DFT-r2SCAN gives MoFeAl in I4mm a unit cell volume of 80.82 Å³ and a number of atoms in the cell of 6. DFT-PBEsol predicts that A15 Mo3Ga has a unit cell volume (8 atoms) of 118.5 Å³. MACE-MPA-0 (machine-learned potential) predicts that AgSn4Se5 in I4/m has a unit cell volume (20 atoms) of 519.4 Å³. DFT-PBEsol gives TiNbWAl in F-43m a unit cell volume of 257.4 Å³ and a number of formula units Z of 4. DFT-r2SCAN predicts that Li4Sn5Bi3 in R3m has a unit cell volume (hexagonal axes, Z = 3) of 985.3 Å³. DFT (LDA) gives YZrP2 in R-3m a unit cell volume (hexagonal axes, 12 atoms) of 232.4 Å³ and a volume per atom of 19.36 Å³. DFT-r2SCAN predicts that copper germanate (CuGeO3) in P-1 has a unit cell volume (20 atoms) of 227.6 Å³. DFT-r2SCAN predicts that La3Y2N in P6_3/mmc has a unit cell volume (Z = 2) of 341.5 Å³ and a volume per atom of 28.46 Å³.